{"formula": "AuSr2O4", "sg": "I4/mmm, tetragonal", "xc": "DFT (LDA)", "conventional cell volume [Å³]": 200.0, "number of atoms in the cell": 14, "volume per atom [Å³]": 14.28}
{"formula": "Ti2PtAl3", "sg": "Cmmm", "xc": "DFT-PBEsol", "conventional cell volume (Z = 2) [Å³]": 181.8}
{"formula": "MnLi2F5", "sg": "C2/c, monoclinic", "xc": "r2SCAN+U", "conventional cell volume (Z = 4) [Å³]": 335.4}
{"formula": "TaHf2TiSe8", "sg": "C2/m, monoclinic", "xc": "r2SCAN+D3(BJ)", "conventional cell volume [Å³]": 563.3, "number of atoms in the cell": 24}